Compound  Space group  System  Method  Remark  Result
Rh5Zn4Ga  P4/mmm  -  r²SCAN  -  Drude plasma energy 6.3 eV; Fermi-surface rms of the electron group velocity 0.73 ×10⁶ m/s; density of states at the Fermi level for both spins 0.38 per eV per atom; λep 0.16; electron-phonon coupling parameter for transport 0.17; phonon energy at which the cumulative transport electron-phonon coupling reaches half its total 15 meV
Zr2PdAl2  P4/mbm  -  GGA-PBEsol  -  lowest optical-branch frequency at the BZ center (negative for an imaginary mode) 56.51 cm⁻¹
CaCd2P2(10-11) surface  P-3m1  top layer Cd, then P, from the bulk band edges  HSE  -  CBM depth below vacuum 2.65 eV
C14H10N4S2  P2_1/c  -  r2SCAN+rVV10  -  average volume per atom 10.3 Å3/atom
InGa3P3Sb  P3m1  at 3 gigapascals  PBEsol+D3(BJ)  -  lowest optical-branch frequency at the BZ center (negative for an imaginary mode) 33.34 cm⁻¹
TbTaO4  C2/c  Tb on Ta's site, in the growth that favours it most  r2SCAN with HSE06 band edges  further charges may be stable  ΔHf (EF = E_VBM + Eg/2) 0.21 eV
LiMnFeF6  P321  -  r2SCAN+U  -  phonon cut-off frequency ν_max 577 cm⁻¹; frequency of the uppermost LO branch as q → 0 577 cm⁻¹; phonon band centre 279 cm⁻¹; Debye temp. (from avg. phonon frequency) 535 K; width of the largest phonon bandgap 0 cm⁻¹; ZPE 51.8 meV/atom
ordered BaTe0.2Se0.8  Immm  p-type conduction  HSE06+SOC  -  thermopower S with 1e+18 carriers/cm³ at room temperature 482 μV/K; thermopower S with 1e+19 carriers/cm³ at room temperature 292 μV/K; thermopower S with 1e+20 carriers/cm³ at room temperature 146 μV/K; thermopower S with 1e+21 carriers/cm³ at room temperature 55 μV/K
amorphous Se0.57Ge0.26S0.17  -  -  r2SCAN+rVV10  a learned potential made the glass; this method failed its lab check; its conductivities tend to be low  vibrational thermal conductivity at 600 K in the Allen–Feldman model 0.145 W/(m K)
Mo2Al13  P-1  -  r²SCAN  -  interband contribution to ε2 at 0.5 eV 43; interband contribution to ε2 at 0.75 eV 38; interband contribution to ε2 at 1 eV 32; interband contribution to ε2 at 1.25 eV 34; interband contribution to ε2 at 1.5 eV 35; interband contribution to ε2 at 2 eV 35
Y2ScRh5B2  P4/mbm  -  r²SCAN  -  second-order elastic constant C11 271 GPa; second-order elastic constant C12 120 GPa; second-order elastic constant C13 114 GPa; second-order elastic constant C33 283 GPa; second-order elastic constant C44 78.7 GPa; second-order elastic constant C66 91.4 GPa
Ag5Au3  I-4m2  -  r²SCAN  -  average imaginary part of the interband relative permittivity (800–2500 nm) 21
Sr7W4O19  C2/m  p-type conduction  HSE06+SOC  The holes are so heavy that they may hop rather than move in bands, which the calculation assumes  thermopower S with 1e+18 carriers/cm³ at room temperature 771 μV/K; thermopower S with 1e+19 carriers/cm³ at room temperature 572 μV/K; thermopower S with 1e+20 carriers/cm³ at room temperature 375 μV/K; thermopower S with 1e+21 carriers/cm³ at room temperature 183 μV/K
CaY2Pd3Al3  Amm2  -  r²SCAN  -  second-order elastic constant C11 116 GPa; second-order elastic constant C12 85.8 GPa; second-order elastic constant C13 85.5 GPa; second-order elastic constant C22 115 GPa; second-order elastic constant C23 60.1 GPa; second-order elastic constant C33 118 GPa
La10US16  P-4  -  r²SCAN  -  magnitude of the U spin magnetic moment with spin-orbit coupling 2.49 μ_B; total spin moment (SOC included) 3.02 μB per formula unit
LuS2  C2/m  -  HSE06+BSE  -  real part of the complex refractive index at 589 nm with excitonic effects 2.796